At the r2SCAN and r2SCAN+rVV10 level, Cd2Zn2Te3Se [C2] shows a largest Pockels coefficient of 4.92 pm/V, a largest n3r of 101 pm/V and a largest n3r over the permittivity along the field of 9.64 pm/V.
According to DFT (r2SCAN), Li2ZnGeS4 [Pc, monoclinic] has a largest Pockels coefficient of 1.87 pm/V, a largest n3r of 18.7 pm/V and a largest n3r over the permittivity along the field of 2.52 pm/V.
At the DFT (r2SCAN) level, LaBiO2S [P3m1] shows a largest Pockels coefficient of 10.1 pm/V, a largest n3r of 171 pm/V and a largest n3r over the permittivity along the field of 4.81 pm/V.
According to DFT (r2SCAN), Cd4Al6MoO16 [I-43m, cubic] has a largest Pockels coefficient of 0.10 pm/V, a largest n3r of 0.49 pm/V, a largest n3r over the permittivity along the field of 0.07 pm/V and a refractive index of 1.725.
According to DFT (r2SCAN), Tl3PO4 [P63, hexagonal] has a largest Pockels coefficient of 8.58 pm/V, a largest n3r of 79.6 pm/V and a largest n3r over the permittivity along the field of 4.46 pm/V.
At the DFT (r2SCAN) level, Cu2ZnSiTeS3 [Cm, monoclinic] shows a largest Pockels coefficient of 3.61 pm/V, a largest n3r of 81.7 pm/V and a largest n3r over the permittivity along the field of 8.13 pm/V.
At the DFT (r2SCAN) level, CaPtTeO6 [P312] shows a largest Pockels coefficient of 0.50 pm/V, a largest n3r of 5.17 pm/V and a largest n3r over the permittivity along the field of 0.52 pm/V.
At the DFT (r2SCAN) level, Ca2BiVO6 [Cmc21, orthorhombic] shows a largest Pockels coefficient of 2.23 pm/V, a largest n3r of 15.3 pm/V and a largest n3r over the permittivity along the field of 0.97 pm/V.
According to DFT (r2SCAN), MgZn3Se4 [P-43m, cubic] has a largest Pockels coefficient of 2.26 pm/V, a largest n3r of 31.5 pm/V, a largest n3r over the permittivity along the field of 3.60 pm/V and a refractive index of 2.406.